Computed values

formula & symmetry & method & result \\
\hline
AlGa$_{3}$N$_{4}$ & Pmm2, #25 & PBE+D3(BJ) & volume of the unit cell 121.7 Å³; number of atoms in the cell 8 \\
Ge4S2SeTe & R3m & DFT (r2SCAN) & volume of the unit cell (hexagonal axes) 562.7 Å³; number of atoms in the cell 24; volume per atom 23.45 Å³ \\